Calculated properties

CsRb2IrCl6 (Pmmn)
functional: r2SCAN+rVV10
unit cell volume (Z = 2): 670.4 Å³

Ti<sub>3</sub>Co<sub>3</sub>Si<sub>2</sub>Ge (P-6)
functional: PBEsol
unit cell volume: 115.1 Å³
number of formula units Z: 1
volume per atom: 12.78 Å³

AlGa3NAs3 (Pm)
functional: MACE-MPA-0 (machine-learned potential)
unit cell volume: 161.0 Å³
number of atoms in the cell: 8
volume per atom: 20.13 Å³

Hf<sub>2</sub>WB<sub>2</sub> (P4/mbm)
functional: BEEF-vdW
unit cell volume: 134.6 Å³
number of atoms in the cell: 10

Lu2YO3F3 (P-3m1)
functional: r2SCAN
unit cell volume: 227.2 Å³
number of atoms in the cell: 18

LaPtSb (P6<sub>3</sub>mc)
functional: r2SCAN+rVV10
unit cell volume (18 atoms): 472.3 Å³
volume per atom: 26.24 Å³

NaLa<sub>3</sub>Fe<sub>2</sub>O<sub>9</sub> (P3c1)
functional: r2SCAN+U
unit cell volume (30 atoms): 367.8 Å³

Ti<sub>6</sub>O<sub>7</sub> (Fm-3m)
functional: r2SCAN
unit cell volume (Z = 4): 542.4 Å³

chalcopyrite magnesium germanium diphosphide
functional: PBE
unit cell volume: 365.3 Å³
number of atoms in the cell: 16

Ba<sub>2</sub>IrCuO<sub>6</sub> (Fm-3m)
functional: PBEsol
unit cell volume: 520.6 Å³
number of atoms in the cell: 40

GaAl<sub>2</sub>N<sub>3</sub> (C222)
functional: LDA
unit cell volume: 256.4 Å³
number of formula units Z: 4

Nb4W2CoPt (R-3m)
functional: MACE-MPA-0 (machine-learned potential)
unit cell volume (hexagonal axes): 394.3 Å³
number of atoms in the cell: 24

ordered Mg<sub>0.2</sub>Cd<sub>0.4</sub>Hg<sub>0.4</sub>O (P1)
functional: HSE06
unit cell volume: 157.6 Å³
number of atoms in the cell: 10
volume per atom: 15.76 Å³

Cd<sub>3</sub>NpO<sub>6</sub> (R-3)
functional: r2SCAN
unit cell volume (hexagonal axes): 861.6 Å³
number of formula units Z: 6

Zr<sub>4</sub>Ti<sub>4</sub>Ag<sub>3</sub>Hg (I4mm)
functional: SevenNet-l3i5 (machine-learned potential)
unit cell volume (24 atoms): 472.6 Å³

vesignieite (BaCu<sub>3</sub>V<sub>2</sub>O<sub>8</sub>(OH)<sub>2</sub>) (C2/m)
functional: r2SCAN
unit cell volume (36 atoms): 418.7 Å³